At the r2SCAN with spin–orbit coupling level, holes in the valence band of Ba2SnSe2S2 in P21/m shows a thermoelectric power at 600 K and a carrier density of 1e+18 cm⁻³ of 585 μV K⁻¹, a thermoelectric power at 600 K and a carrier density of 1e+19 cm⁻³ of 388 μV K⁻¹, a thermoelectric power at 600 K and a carrier density of 1e+20 cm⁻³ of 200 μV K⁻¹ and a thermoelectric power at 600 K and a carrier density of 1e+21 cm⁻³ of 53 μV K⁻¹.

According to r2SCAN with spin–orbit coupling, conduction-band electrons in Rb2CuTaS4 in Fddd has a thermoelectric power at 600 K and a carrier density of 1e+18 cm⁻³ of -731 μV K⁻¹, a thermoelectric power at 600 K and a carrier density of 1e+19 cm⁻³ of -532 μV K⁻¹, a thermoelectric power at 600 K and a carrier density of 1e+20 cm⁻³ of -333 μV K⁻¹ and a thermoelectric power at 600 K and a carrier density of 1e+21 cm⁻³ of -130 μV K⁻¹.

According to HSE06 with spin–orbit coupling, holes in the valence band of Ge3As2Te6 in R3m has a thermoelectric power at 600 K and a carrier density of 1e+18 cm⁻³ of 40 μV K⁻¹, a thermoelectric power at 600 K and a carrier density of 1e+19 cm⁻³ of 42 μV K⁻¹ and a thermoelectric power at 600 K and a carrier density of 1e+20 cm⁻³ of 51 μV K⁻¹.

According to HSE06 with spin–orbit coupling, conduction-band electrons in beta-tin tetraborate has a thermoelectric power at 600 K and a carrier density of 1e+18 cm⁻³ of -531 μV K⁻¹, a thermoelectric power at 600 K and a carrier density of 1e+19 cm⁻³ of -335 μV K⁻¹, a thermoelectric power at 600 K and a carrier density of 1e+20 cm⁻³ of -155 μV K⁻¹ and a thermoelectric power at 600 K and a carrier density of 1e+21 cm⁻³ of -33 μV K⁻¹.

According to HSE06 with spin–orbit coupling, conduction-band electrons in strontium pyrotantalate in Cmc21 has a thermoelectric power at 600 K and a carrier density of 1e+18 cm⁻³ of -591 μV K⁻¹, a thermoelectric power at 600 K and a carrier density of 1e+19 cm⁻³ of -394 μV K⁻¹, a thermoelectric power at 600 K and a carrier density of 1e+20 cm⁻³ of -203 μV K⁻¹ and a thermoelectric power at 600 K and a carrier density of 1e+21 cm⁻³ of -74 μV K⁻¹.

According to HSE06 with spin–orbit coupling, conduction-band electrons in Cs2LiPO4 in Cmc21 has a thermoelectric power at 600 K and a carrier density of 1e+18 cm⁻³ of -478 μV K⁻¹, a thermoelectric power at 600 K and a carrier density of 1e+19 cm⁻³ of -283 μV K⁻¹ and a thermoelectric power at 600 K and a carrier density of 1e+20 cm⁻³ of -112 μV K⁻¹.

At the HSE06 with spin–orbit coupling level, holes in CuCdGaS3 in Cm shows a thermoelectric power at 600 K and a carrier density of 1e+18 cm⁻³ of 638 μV K⁻¹, a thermoelectric power at 600 K and a carrier density of 1e+19 cm⁻³ of 440 μV K⁻¹, a thermoelectric power at 600 K and a carrier density of 1e+20 cm⁻³ of 244 μV K⁻¹ and a thermoelectric power at 600 K and a carrier density of 1e+21 cm⁻³ of 71 μV K⁻¹.

According to r2SCAN with spin–orbit coupling, conduction-band electrons in magnesium iodate in P21 has a thermoelectric power at 600 K and a carrier density of 1e+18 cm⁻³ of -711 μV K⁻¹, a thermoelectric power at 600 K and a carrier density of 1e+19 cm⁻³ of -513 μV K⁻¹, a thermoelectric power at 600 K and a carrier density of 1e+20 cm⁻³ of -316 μV K⁻¹ and a thermoelectric power at 600 K and a carrier density of 1e+21 cm⁻³ of -128 μV K⁻¹.

According to r2SCAN with spin–orbit coupling, holes in the valence band of Ca2Bi2O2Se3 in C2/m (remark: The undoped crystal's own electrons and holes change the coefficient by 10 μV/K or more up to 10¹⁸ per cm³ at 900 K, and the second set's often at heavier doping and lower temperature too. Those values hang on the gap, and on giving electrons and holes the same relaxation time. r2SCAN usually makes a gap too narrow. HSE06 gives these bands a gap of 0.97 eV) has a thermoelectric power at 600 K and a carrier density of 1e+18 cm⁻³ of 496 μV K⁻¹, a thermoelectric power at 600 K and a carrier density of 1e+19 cm⁻³ of 305 μV K⁻¹, a thermoelectric power at 600 K and a carrier density of 1e+20 cm⁻³ of 153 μV K⁻¹ and a thermoelectric power at 600 K and a carrier density of 1e+21 cm⁻³ of 56 μV K⁻¹.

According to HSE06 with spin–orbit coupling, conduction-band electrons in Ag2MgGeSe4 in I-4 has a thermoelectric power at 600 K and a carrier density of 1e+18 cm⁻³ of -349 μV K⁻¹, a thermoelectric power at 600 K and a carrier density of 1e+19 cm⁻³ of -167 μV K⁻¹ and a thermoelectric power at 600 K and a carrier density of 1e+20 cm⁻³ of -61 μV K⁻¹.

At the HSE06 with spin–orbit coupling level, conduction-band electrons in bismuth niobate in Pnna shows a thermoelectric power at 600 K and a carrier density of 1e+18 cm⁻³ of -732 μV K⁻¹, a thermoelectric power at 600 K and a carrier density of 1e+19 cm⁻³ of -534 μV K⁻¹, a thermoelectric power at 600 K and a carrier density of 1e+20 cm⁻³ of -337 μV K⁻¹ and a thermoelectric power at 600 K and a carrier density of 1e+21 cm⁻³ of -150 μV K⁻¹.

At the HSE06 with spin–orbit coupling level, holes in the valence band of zinc metaarsenite in P21/c shows a thermoelectric power at 600 K and a carrier density of 1e+18 cm⁻³ of 775 μV K⁻¹, a thermoelectric power at 600 K and a carrier density of 1e+19 cm⁻³ of 577 μV K⁻¹, a thermoelectric power at 600 K and a carrier density of 1e+20 cm⁻³ of 379 μV K⁻¹ and a thermoelectric power at 600 K and a carrier density of 1e+21 cm⁻³ of 186 μV K⁻¹.

According to HSE06 with spin–orbit coupling, holes in α-TiNBr in Pmmn has a thermoelectric power at 600 K and a carrier density of 1e+18 cm⁻³ of 546 μV K⁻¹, a thermoelectric power at 600 K and a carrier density of 1e+19 cm⁻³ of 348 μV K⁻¹, a thermoelectric power at 600 K and a carrier density of 1e+20 cm⁻³ of 159 μV K⁻¹ and a thermoelectric power at 600 K and a carrier density of 1e+21 cm⁻³ of 51 μV K⁻¹.

According to HSE06 with spin–orbit coupling, holes in the valence band of lithium uranate in Pnma (remark: The holes are so heavy that they may hop rather than move in bands, which the calculation assumes) has a thermoelectric power at 600 K and a carrier density of 1e+18 cm⁻³ of 794 μV K⁻¹, a thermoelectric power at 600 K and a carrier density of 1e+19 cm⁻³ of 595 μV K⁻¹, a thermoelectric power at 600 K and a carrier density of 1e+20 cm⁻³ of 397 μV K⁻¹ and a thermoelectric power at 600 K and a carrier density of 1e+21 cm⁻³ of 199 μV K⁻¹.

According to r2SCAN with spin–orbit coupling, conduction-band electrons in RhSbSe in P213 (remark: The undoped crystal's own electrons and holes change the coefficient by 10 μV/K or more up to 10¹⁸ per cm³ at 600 K and up to 10¹⁹ at 900 K, and the second set's often at heavier doping and lower temperature too. Those values, of which some even have their sign reversed, hang on the gap, and on giving electrons and holes the same relaxation time. r2SCAN usually makes a gap too narrow. HSE06 gives these bands a gap of 1.13 eV) has a thermoelectric power at 600 K and a carrier density of 1e+18 cm⁻³ of -716 μV K⁻¹, a thermoelectric power at 600 K and a carrier density of 1e+19 cm⁻³ of -568 μV K⁻¹, a thermoelectric power at 600 K and a carrier density of 1e+20 cm⁻³ of -370 μV K⁻¹ and a thermoelectric power at 600 K and a carrier density of 1e+21 cm⁻³ of -176 μV K⁻¹.

According to HSE06 with spin–orbit coupling, holes in the valence band of Ag2CdGeTe2Se2 in C2 has a thermoelectric power at 600 K and a carrier density of 1e+18 cm⁻³ of 568 μV K⁻¹, a thermoelectric power at 600 K and a carrier density of 1e+19 cm⁻³ of 376 μV K⁻¹, a thermoelectric power at 600 K and a carrier density of 1e+20 cm⁻³ of 206 μV K⁻¹ and a thermoelectric power at 600 K and a carrier density of 1e+21 cm⁻³ of 95 μV K⁻¹.